DFT results

| Formula | Symmetry | Method | Result |
|---|---|---|---|
| Ba9Ca3La4Fe8O30 | No. 1 | r2SCAN+U | C44 55.7 GPa; C55 43.1 GPa; C66 42.6 GPa; C14 -0.1 GPa; C15 0.0 GPa; C16 -3.2 GPa |
| C6H5O7PSSn2 | No. 2 | r2SCAN+rVV10 | C11 39.7 GPa; C12 12.4 GPa; C13 27.6 GPa; C22 27.7 GPa; C23 30.3 GPa; C33 82.2 GPa |
| Hf2AgGa3 | Cm | r2SCAN meta-GGA | C11 213 GPa; C12 108 GPa; C13 55.7 GPa; C22 172 GPa; C23 130 GPa; C33 177 GPa |
| Sr2InReN4 | No. 2 | r2SCAN meta-GGA | C44 32.3 GPa; C55 43.3 GPa; C66 28.6 GPa; C14 -0.3 GPa; C15 -7.4 GPa; C16 3.6 GPa |
| PdAuSnSb | No. 156 | r2SCAN meta-GGA | C11 131 GPa; C12 92.7 GPa; C13 70.6 GPa; C33 171 GPa; C44 30.7 GPa; C14 3.0 GPa |
| L21 Fe2VGa | - | r2SCAN meta-GGA | C11 244 GPa; C12 116 GPa; C44 128 GPa |
| Sr5Ca7 | Pmm2 | r2SCAN meta-GGA | C11 26.6 GPa; C12 3.1 GPa; C13 12.5 GPa; C22 28.7 GPa; C23 13.6 GPa; C33 17.5 GPa |
| V2MnSi6 | No. 21 | r2SCAN meta-GGA | C44 155 GPa; C55 153 GPa; C66 173 GPa |
| Fe3Al5 | P4/mmm | r2SCAN meta-GGA | C11 225 GPa; C12 63.7 GPa; C13 81.8 GPa; C33 217 GPa; C44 145 GPa; C66 117 GPa |
| AgSbTeSe | No. 123 | r2SCAN+rVV10 | C11 103 GPa; C12 78.6 GPa; C13 33.1 GPa; C33 111 GPa; C44 15.8 GPa; C66 46.8 GPa |
| Zr2Cu | No. 12 | r2SCAN meta-GGA | C11 145 GPa; C12 72.8 GPa; C13 99.0 GPa; C22 155 GPa; C23 90.2 GPa; C33 170 GPa |
| InWO4 | No. 14 | r2SCAN+U | C11 278 GPa; C12 160 GPa; C13 145 GPa; C22 263 GPa; C23 185 GPa; C33 391 GPa |